First-principles data

Formula, Space group, Theory, Result
Se (elemental selenium), "P3_121, No. 152", PBE+D3, conventional cell volume (3 atoms) 77.61 Å³
BeAlCo2, "Fm-3m, No. 225", DFT (PBEsol), conventional cell volume 159.1 Å³; number of formula units Z 4
KSr2Mg2P3, "R-3m, No. 166", r²SCAN+rVV10, "conventional cell volume (hexagonal axes, 24 atoms) 643.9 Å³"
TiPdGe, "P-62m, No. 189", SevenNet-0 (machine-learned potential), conventional cell volume (Z = 3) 143.6 Å³; volume per atom 15.95 Å³